triclinic Ba₂GaLaTe₅ (P-1) by r²SCAN+rVV10 → principal component of the electric field gradient at the lanthanum site 1.83 ×10²¹ V/m², asymmetry parameter of the electric field gradient at La 0.87, abs(CQ) for La 9.10 MHz, highest zero-field quadrupole resonance frequency of the La nuclei 1.79 MHz, principal component of the electric field gradient at the gallium site 3.83 ×10²¹ V/m², asymmetry parameter of the electric field gradient at Ga 0.97
tetragonal Ce₂CuLiO₂Te₂ (P-4m2) by r2SCAN → principal component of the electric field gradient at the lithium site 0.00 ×10²¹ V/m², principal component of the electric field gradient at the copper site -0.62 ×10²¹ V/m², asymmetry parameter of the electric field gradient at Cu 0.00, abs(CQ) for Cu 3.28 MHz, highest zero-field quadrupole resonance frequency of the Cu nuclei 1.64 MHz, principal component of the electric field gradient at the tellurium site -11.6 ×10²¹ V/m²
orthorhombic CuGeNO (Pmc2₁) by r2SCAN → principal component of the electric field gradient at the nitrogen site -4.39 ×10²¹ V/m², asymmetry parameter of the electric field gradient at N 0.62, abs(CQ) for N 2.17 MHz, highest zero-field quadrupole resonance frequency of the N nuclei 1.96 MHz
tetragonal ordered Cs₀.₅Rb₀.₅Au₂P (I-4m2) by r²SCAN+rVV10 → principal component of the electric field gradient at the cesium site 8.42 ×10²¹ V/m², asymmetry parameter of the electric field gradient at Cs 0.00, abs(CQ) for Cs 0.699 MHz, highest zero-field quadrupole resonance frequency of the Cs nuclei 0.150 MHz, principal component of the electric field gradient at the rubidium site 3.91 ×10²¹ V/m², asymmetry parameter of the electric field gradient at Rb 0.00
Y2Zn5Si (Cmcm) by r2SCAN → principal component of the electric field gradient at the silicon site -0.78 ×10²¹ V/m², asymmetry parameter of the electric field gradient at Si 0.63
rhombohedral LaRhSr (R-3m) by r²SCAN+rVV10 → principal component of the electric field gradient at the strontium site 0.43 ×10²¹ V/m², asymmetry parameter of the electric field gradient at Sr 0.00, abs(CQ) for Sr 3.17 MHz, highest zero-field quadrupole resonance frequency of the Sr nuclei 0.529 MHz, principal component of the electric field gradient at the lanthanum site 1.32 ×10²¹ V/m², asymmetry parameter of the electric field gradient at La 0.00
rhombohedral Ca₂IrZn (R3m) by r²SCAN+rVV10 → principal component of the electric field gradient at the zinc site 9.16 ×10²¹ V/m², asymmetry parameter of the electric field gradient at Zn 0.00, abs(CQ) for Zn 27.0 MHz, highest zero-field quadrupole resonance frequency of the Zn nuclei 8.11 MHz
orthorhombic FrRbTe₂ (Pnma) by r²SCAN+rVV10 → principal component of the electric field gradient at the francium site -6.17 ×10²¹ V/m², asymmetry parameter of the electric field gradient at Fr 0.05, principal component of the electric field gradient at the rubidium site -0.64 ×10²¹ V/m², asymmetry parameter of the electric field gradient at Rb 0.07, abs(CQ) for Rb 2.08 MHz, highest zero-field quadrupole resonance frequency of the Rb nuclei 1.04 MHz
ThCr2Si2-type KNi2Se2 (I4/mmm) by r2SCAN → principal component of the electric field gradient at the potassium site -0.91 ×10²¹ V/m², asymmetry parameter of the electric field gradient at K 0.00, abs(CQ) for K 1.33 MHz, highest zero-field quadrupole resonance frequency of the K nuclei 0.667 MHz, principal component of the electric field gradient at the nickel site -2.85 ×10²¹ V/m², asymmetry parameter of the electric field gradient at Ni 0.00
U3Pt3Sn4 (I-43d) by r2SCAN → principal component of the electric field gradient at the tin site 3.71 ×10²¹ V/m², asymmetry parameter of the electric field gradient at Sn 0.53
tetragonal Ga₇GeSr₂ (P-4m2) by r2SCAN → principal component of the electric field gradient at the strontium site 1.30 ×10²¹ V/m², asymmetry parameter of the electric field gradient at Sr 0.47, abs(CQ) for Sr 9.56 MHz, highest zero-field quadrupole resonance frequency of the Sr nuclei 1.56 MHz, principal component of the electric field gradient at the germanium site -9.86 ×10²¹ V/m², asymmetry parameter of the electric field gradient at Ge 0.00
monoclinic C₄H₁₂N₆NiS₂ (P2₁/c) by r²SCAN+rVV10 → principal component of the electric field gradient at the nickel site -16.8 ×10²¹ V/m², asymmetry parameter of the electric field gradient at Ni 0.39, abs(CQ) for Ni 65.9 MHz, highest zero-field quadrupole resonance frequency of the Ni nuclei 33.8 MHz, principal component of the electric field gradient at the sulfur site 19.2 ×10²¹ V/m², asymmetry parameter of the electric field gradient at S 0.34
orthorhombic BiGaY₂ (Cmcm) by r²SCAN+rVV10 → principal component of the electric field gradient at the gallium site -5.19 ×10²¹ V/m², asymmetry parameter of the electric field gradient at Ga 0.70, abs(CQ) for Ga 21.5 MHz, highest zero-field quadrupole resonance frequency of the Ga nuclei 11.6 MHz, principal component of the electric field gradient at the bismuth site -2.31 ×10²¹ V/m², asymmetry parameter of the electric field gradient at Bi 0.54
orthorhombic CdCuF₆Rb (Imma) by r2SCAN → principal component of the electric field gradient at the rubidium site -1.63 ×10²¹ V/m², asymmetry parameter of the electric field gradient at Rb 0.73, abs(CQ) for Rb 5.28 MHz, highest zero-field quadrupole resonance frequency of the Rb nuclei 2.86 MHz, principal component of the electric field gradient at the copper site 5.70 ×10²¹ V/m², asymmetry parameter of the electric field gradient at Cu 0.02
rhombohedral Co₂CuLa (R3m) by r2SCAN → principal component of the electric field gradient at the lanthanum site -14.3 ×10²¹ V/m², asymmetry parameter of the electric field gradient at La 0.00, abs(CQ) for La 71.4 MHz, highest zero-field quadrupole resonance frequency of the La nuclei 15.3 MHz, principal component of the electric field gradient at the copper site 6.17 ×10²¹ V/m², asymmetry parameter of the electric field gradient at Cu 0.00
CaPtO3 (R-3) by r2SCAN → principal component of the electric field gradient at the calcium site 0.138 ×10²¹ V/m², asymmetry parameter of the electric field gradient at Ca 0.00, abs(CQ) for Ca 0.136 MHz, highest zero-field quadrupole resonance frequency of the Ca nuclei 0.029 MHz, principal component of the electric field gradient at the oxygen site -13.2 ×10²¹ V/m², asymmetry parameter of the electric field gradient at O 0.61
tetragonal As₂BaPdRh (I-4m2) by r2SCAN → principal component of the electric field gradient at the barium site -5.30 ×10²¹ V/m², asymmetry parameter of the electric field gradient at Ba 0.00, abs(CQ) for Ba 30.3 MHz, highest zero-field quadrupole resonance frequency of the Ba nuclei 15.1 MHz, principal component of the electric field gradient at the rhodium site 2.05 ×10²¹ V/m², asymmetry parameter of the electric field gradient at Rh 0.00
rhombohedral O₃ScTi (R-3) by r²SCAN+U → principal component of the electric field gradient at the scandium site 1.74 ×10²¹ V/m², asymmetry parameter of the electric field gradient at Sc 0.00, abs(CQ) for Sc 9.23 MHz, highest zero-field quadrupole resonance frequency of the Sc nuclei 1.98 MHz, principal component of the electric field gradient at the titanium site -6.99 ×10²¹ V/m², asymmetry parameter of the electric field gradient at Ti 0.00
tetragonal Au₄Ga₃SnSr₂ (P-4m2) by r2SCAN → principal component of the electric field gradient at the strontium site 1.65 ×10²¹ V/m², asymmetry parameter of the electric field gradient at Sr 0.31, abs(CQ) for Sr 12.2 MHz, highest zero-field quadrupole resonance frequency of the Sr nuclei 2.01 MHz, principal component of the electric field gradient at the tin site -11.6 ×10²¹ V/m², asymmetry parameter of the electric field gradient at Sn 0.00
tetragonal GeMn₃Pd₁₂ (P4/mmm) by r2SCAN → principal component of the electric field gradient at the germanium site -0.67 ×10²¹ V/m², asymmetry parameter of the electric field gradient at Ge 0.00, abs(CQ) for Ge 3.17 MHz, highest zero-field quadrupole resonance frequency of the Ge nuclei 0.529 MHz
rhombohedral As₂K₂Rb₂Zn (R-3m) by r²SCAN+rVV10 → principal component of the electric field gradient at the rubidium site 6.80 ×10²¹ V/m², asymmetry parameter of the electric field gradient at Rb 0.00, abs(CQ) for Rb 21.9 MHz, highest zero-field quadrupole resonance frequency of the Rb nuclei 11.0 MHz, principal component of the electric field gradient at the potassium site 0.06 ×10²¹ V/m², asymmetry parameter of the electric field gradient at K 0.00
tetragonal BaMg₄Zn₄ (P4₂/nmc) by r2SCAN → principal component of the electric field gradient at the barium site -1.58 ×10²¹ V/m², asymmetry parameter of the electric field gradient at Ba 0.00, abs(CQ) for Ba 9.01 MHz, highest zero-field quadrupole resonance frequency of the Ba nuclei 4.51 MHz, principal component of the electric field gradient at the magnesium site -0.46 ×10²¹ V/m², asymmetry parameter of the electric field gradient at Mg 0.75
orthorhombic Ga₄LaNi₂ (Pnma) by r2SCAN → principal component of the electric field gradient at the lanthanum site 4.52 ×10²¹ V/m², asymmetry parameter of the electric field gradient at La 0.41, abs(CQ) for La 22.5 MHz, highest zero-field quadrupole resonance frequency of the La nuclei 4.74 MHz
monoclinic HoS₆Sb₂Tl₃ (C2/m) by r²SCAN+rVV10 → principal component of the electric field gradient at the antimony site -0.78 ×10²¹ V/m², asymmetry parameter of the electric field gradient at Sb 0.11, abs(CQ) for Sb 10.2 MHz, highest zero-field quadrupole resonance frequency of the Sb nuclei 3.07 MHz
monoclinic Au₂Ca₈Cu (Cm) by r2SCAN → principal component of the electric field gradient at the copper site -1.51 ×10²¹ V/m², asymmetry parameter of the electric field gradient at Cu 0.75, abs(CQ) for Cu 8.02 MHz, highest zero-field quadrupole resonance frequency of the Cu nuclei 4.37 MHz
tetragonal AgGa₅La (P4/mmm) by r2SCAN → principal component of the electric field gradient at the silver site -1.06 ×10²¹ V/m², asymmetry parameter of the electric field gradient at Ag 0.00
monoclinic AgCl₂ (C2/m) by r²SCAN+rVV10 → principal component of the electric field gradient at the silver site -5.25 ×10²¹ V/m², asymmetry parameter of the electric field gradient at Ag 0.23, principal component of the electric field gradient at the chlorine site -14.0 ×10²¹ V/m², asymmetry parameter of the electric field gradient at Cl 0.04, abs(CQ) for Cl 27.7 MHz, highest zero-field quadrupole resonance frequency of the Cl nuclei 13.8 MHz
trigonal Ce₂N₂S (P-3m1) by r2SCAN → principal component of the electric field gradient at the sulfur site 1.46 ×10²¹ V/m², asymmetry parameter of the electric field gradient at S 0.00, abs(CQ) for S 2.45 MHz, highest zero-field quadrupole resonance frequency of the S nuclei 1.22 MHz
orthorhombic LiS₃TeTl (Cmcm) by r2SCAN → principal component of the electric field gradient at the lithium site -0.06 ×10²¹ V/m², asymmetry parameter of the electric field gradient at Li 0.74, abs(CQ) for Li 0.062 MHz, highest zero-field quadrupole resonance frequency of the Li nuclei 0.034 MHz, principal component of the electric field gradient at the thallium site 6.56 ×10²¹ V/m², asymmetry parameter of the electric field gradient at Tl 0.75
orthorhombic Ga₂InIr (Cmcm) by r2SCAN → principal component of the electric field gradient at the indium site -24.2 ×10²¹ V/m², asymmetry parameter of the electric field gradient at In 0.88, abs(CQ) for In 451 MHz, highest zero-field quadrupole resonance frequency of the In nuclei 70.3 MHz, principal component of the electric field gradient at the gallium site 5.54 ×10²¹ V/m², asymmetry parameter of the electric field gradient at Ga 0.88
hexagonal MgPdSr (P-62m) by r2SCAN → principal component of the electric field gradient at the strontium site -2.24 ×10²¹ V/m², asymmetry parameter of the electric field gradient at Sr 0.51, abs(CQ) for Sr 16.5 MHz, highest zero-field quadrupole resonance frequency of the Sr nuclei 2.69 MHz, principal component of the electric field gradient at the magnesium site 0.66 ×10²¹ V/m², asymmetry parameter of the electric field gradient at Mg 0.66
monoclinic CoTiZr (P2₁/m) by r2SCAN → principal component of the electric field gradient at the zirconium site -8.14 ×10²¹ V/m², asymmetry parameter of the electric field gradient at Zr 0.20, abs(CQ) for Zr 34.7 MHz, highest zero-field quadrupole resonance frequency of the Zr nuclei 10.3 MHz, principal component of the electric field gradient at the titanium site -2.14 ×10²¹ V/m², asymmetry parameter of the electric field gradient at Ti 0.08